Simulation summary

thulium scandium rhodium telluride (TmScRh₂Te₂) [P2₁/m] | r2SCAN+rVV10, harmonic | square root of the one-axis MSD of tellurium atoms at 298 K from vdW-corrected r²SCAN 0.092 Å